Simulation summary

Within DFT (r2SCAN), Ta2TeSe2 (space group P2_1/m) is found to have a conventional cell volume (10 atoms) of 219.6 Å³.
MgNb2O6 (space group P4_2/mnm) was studied in MACE-MPA-0 (machine-learned potential), where its conventional cell volume (18 atoms) equals 214.3 Å³ and its volume per atom equals 11.91 Å³.